Q: What does r2SCAN give for SmPt₄In (F4̄3m, cubic) (remark: 4f levels left out)?
A: The energy above the convex hull is 0.0 meV/atom, the density of states at the Fermi level is 0.56 per eV per atom, the unenhanced Sommerfeld coefficient γ is 7.86 mJ/(mol K²), the density is 15.67 g cm⁻³ and the heat of formation with spin-orbit effects included is -0.858 eV/atom.